DFT results

LaPtAl$_5$ [P4/mmm, #123] / r²SCAN / bulk modulus: 92 GPa
FeIr3 [Pm-3m], neutral Fe vacancy, Fe-rich / r²SCAN / unrelaxed formation energy: 2.63 eV / change of net moment: 4.2 μB